Within r²SCAN+rVV10, the Mössbauer hyperfine parameters of 121Sb in Cd1 Sb4 Se7 [No. 164] is found to have a mean isomer shift against InSb of -7.33 mm/s.
Within DFT (r2SCAN), the 121Sb Mössbauer spectrum of CrNi12Sb3 [P4/mmm] is found to have a mean isomer shift against InSb of 3.07 mm/s.
The Mössbauer hyperfine parameters of 121Sb in Pt3 Sb2 Sr1 [No. 12] was studied in DFT (r2SCAN), where its mean isomer shift against InSb equals 1.24 mm/s.
The Mössbauer hyperfine parameters of 121Sb in La2 Ni4 Sb3 Zn1 [No. 115] was studied in DFT (r2SCAN), where its mean isomer shift against InSb equals 2.16 mm/s.
Within DFT (r2SCAN), the 121Sb Mössbauer spectrum of ScRh6Sb4 [P-6m2] is found to have a mean isomer shift against InSb of 2.34 mm/s.
The Mössbauer hyperfine parameters of 121Sb in Ba8 H2 O1 Sb4 [No. 139] was studied in r²SCAN+rVV10, where its mean isomer shift against InSb equals 1.27 mm/s.
The Mössbauer hyperfine parameters of 121Sb in F8 O5 Sb6 [No. 1] was studied in r²SCAN+rVV10, where its mean isomer shift against InSb equals -5.04 mm/s.
The Mössbauer hyperfine parameters of 121Sb in Ca3 Sb4 [No. 63] was studied in r²SCAN+rVV10, where its mean isomer shift against InSb equals -0.90 mm/s.
Within DFT (r2SCAN), the Mössbauer hyperfine parameters of 121Sb in As1 Hf2 Rh2 Sb1 [No. 6] is found to have a mean isomer shift against InSb of 2.79 mm/s.
The Mössbauer hyperfine parameters of 121Sb in Ir1 Ni3 Sb4 Sr2 [No. 115] was studied in DFT (r2SCAN), where its mean isomer shift against InSb equals 1.11 mm/s.
Within DFT (r2SCAN), the Mössbauer hyperfine parameters of 121Sb in O12 P1 Rb1 S2 Sb2 [No. 2] is found to have a mean isomer shift against InSb of -7.66 mm/s.
Within DFT (r2SCAN), the Mössbauer hyperfine parameters of 121Sb in Ni1 O6 Sb2 [No. 150] is found to have a mean isomer shift against InSb of 8.01 mm/s.